Simulation summary

Compound; Space group; Functional; Result
LaCu2AlSi; P4/nmm; r2SCAN; "unscreened Drude plasma frequency ħω_p 4.94 eV; smallest principal value of unscreened ħω_p 4.63 eV; energy of the lowest-lying plasmon 14.45 eV; percentage of solar radiation absorbed by an opaque slab 43 %; visible light transmission (VLT) through a 10 nm film 29 %; spectral width of the indefinite-permittivity range 0.00 eV"
tetragonal Ni1 Ti5 Zn4; P4/mmm; r2SCAN; "unscreened Drude plasma frequency ħω_p 4.28 eV; smallest principal value of unscreened ħω_p 3.19 eV; energy of the lowest-lying plasmon 15.03 eV; percentage of solar radiation absorbed by an opaque slab 43 %; visible light transmission (VLT) through a 10 nm film 26 %; spectral width of the indefinite-permittivity range 0.00 eV"
cubic Ir1 Pd1 Sc1 Zn1; F-43m; r2SCAN; "unscreened Drude plasma frequency ħω_p 4.22 eV; energy of the lowest-lying plasmon 13.08 eV; negative of the ratio of the real to the imaginary part of the permittivity at 633 nm 0.52; percentage of solar radiation absorbed by an opaque slab 36 %; visible light transmission (VLT) through a 10 nm film 33 %; ⟨ε2^inter⟩ (800–2500 nm) 54"
Ca3Sn2N2; P21/m; r2SCAN; "unscreened Drude plasma frequency ħω_p 3.10 eV; smallest principal value of unscreened ħω_p 0.43 eV; energy of the lowest-lying plasmon 1.69 eV; photon-energy span of the clear window above the plasmon 0.00 eV; percentage of solar radiation absorbed by an opaque slab 60 %; visible light transmission (VLT) through a 10 nm film 47 %"
cubic Al1 Ca1 La1 Zn1; F-43m; r2SCAN; "unscreened Drude plasma frequency ħω_p 3.54 eV; energy of the lowest-lying plasmon 11.69 eV; percentage of solar radiation absorbed by an opaque slab 40 %; visible light transmission (VLT) through a 10 nm film 18 %; ⟨ε2^inter⟩ (800–2500 nm) 28"
PrNiO3; Pnma; r2SCAN+U; "unscreened Drude plasma frequency ħω_p 2.81 eV; smallest principal value of unscreened ħω_p 2.71 eV; percentage of solar radiation absorbed by an opaque slab 71 %; visible light transmission (VLT) through a 10 nm film 75 %; spectral width of the indefinite-permittivity range 0.00 eV; ⟨ε2^inter⟩ (800–2500 nm) 6.3"
tetragonal Al2 Hf1 Ta2; P4/mbm; r2SCAN; "unscreened Drude plasma frequency ħω_p 4.25 eV; smallest principal value of unscreened ħω_p 2.56 eV; energy of the lowest-lying plasmon 18.64 eV; percentage of solar radiation absorbed by an opaque slab 48 %; visible light transmission (VLT) through a 10 nm film 29 %; spectral width of the indefinite-permittivity range 0.00 eV"
orthorhombic Al4 Ca2 Ir1 Pd1; Amm2; r2SCAN; "unscreened Drude plasma frequency ħω_p 4.41 eV; smallest principal value of unscreened ħω_p 3.16 eV; energy of the lowest-lying plasmon 14.29 eV; negative of the ratio of the real to the imaginary part of the permittivity at 633 nm 0.69; percentage of solar radiation absorbed by an opaque slab 39 %; visible light transmission (VLT) through a 10 nm film 43 %"
In3Se2S2; C2/m; r2SCAN+rVV10; "unscreened Drude plasma frequency ħω_p 2.38 eV; smallest principal value of unscreened ħω_p 1.04 eV; energy of the lowest-lying plasmon 1.19 eV; onset of interband transitions 1.18 eV; photon-energy span of the clear window above the plasmon 0.00 eV; percentage of solar radiation absorbed by an opaque slab 72 %"
tetragonal Hf1 Mg1 Zr2; P4/mmm; r2SCAN; "unscreened Drude plasma frequency ħω_p 3.96 eV; smallest principal value of unscreened ħω_p 3.46 eV; energy of the lowest-lying plasmon 15.46 eV; negative of the ratio of the real to the imaginary part of the permittivity at 633 nm 0.23; percentage of solar radiation absorbed by an opaque slab 38 %; visible light transmission (VLT) through a 10 nm film 22 %"
Ba2AgAu4In3; P-4m2; r2SCAN; "unscreened Drude plasma frequency ħω_p 4.45 eV; smallest principal value of unscreened ħω_p 3.69 eV; energy of the lowest-lying plasmon 7.87 eV; negative of the ratio of the real to the imaginary part of the permittivity at 633 nm 0.66; percentage of solar radiation absorbed by an opaque slab 33 %; visible light transmission (VLT) through a 10 nm film 33 %"
rhombohedral Ca1 N2 Nb1; R-3m; r2SCAN; "unscreened Drude plasma frequency ħω_p 4.93 eV; smallest principal value of unscreened ħω_p 3.65 eV; energy of the lowest-lying plasmon 13.91 eV; onset of interband transitions 0.52 eV; percentage of solar radiation absorbed by an opaque slab 56 %; visible light transmission (VLT) through a 10 nm film 58 %"
tetragonal Al3 Au1 La2 Zn4; P-4m2; r2SCAN; "unscreened Drude plasma frequency ħω_p 4.60 eV; smallest principal value of unscreened ħω_p 4.25 eV; energy of the lowest-lying plasmon 12.92 eV; negative of the ratio of the real to the imaginary part of the permittivity at 633 nm 0.14; percentage of solar radiation absorbed by an opaque slab 40 %; visible light transmission (VLT) through a 10 nm film 23 %"
orthorhombic Cr2 Mn1 V1; Immm; r2SCAN; "unscreened Drude plasma frequency ħω_p 3.01 eV; smallest principal value of unscreened ħω_p 2.45 eV; energy of the lowest-lying plasmon 11.41 eV; percentage of solar radiation absorbed by an opaque slab 45 %; visible light transmission (VLT) through a 10 nm film 17 %; spectral width of the indefinite-permittivity range 0.00 eV"
hexagonal Al3 Sc2 W1; P6_3/mmc; r2SCAN; "unscreened Drude plasma frequency ħω_p 2.98 eV; smallest principal value of unscreened ħω_p 2.50 eV; energy of the lowest-lying plasmon 16.11 eV; percentage of solar radiation absorbed by an opaque slab 44 %; visible light transmission (VLT) through a 10 nm film 21 %; spectral width of the indefinite-permittivity range 0.00 eV"
tetragonal Bi2 Ca2 S1 Sc2; I4/mmm; r2SCAN+rVV10; "unscreened Drude plasma frequency ħω_p 2.45 eV; smallest principal value of unscreened ħω_p 1.24 eV; energy of the lowest-lying plasmon 13.67 eV; percentage of solar radiation absorbed by an opaque slab 62 %; visible light transmission (VLT) through a 10 nm film 40 %; spectral width of the indefinite-permittivity range 0.00 eV"